DFT results

| Compound | Space group | System | Functional | Minimum optical phonon frequency ω_min at the Γ point (imaginary modes negative) [cm-1] | one-third of the trace of the high-frequency dielectric tensor | Orientationally averaged refractive index in the long-wavelength limit | Refractive index difference n_e − n_o |
|---|---|---|---|---|---|---|---|
| CsF6HgY | P312 | - | r²SCAN | 49.55 | 2.087 | 1.444 | -0.071 |
| Ca5Se4Te | I4/m | (001)-plane biaxial strain: -1% | r2SCAN+D3(BJ)-ATM | 78.45 | 5.342 | 2.311 | -0.008 |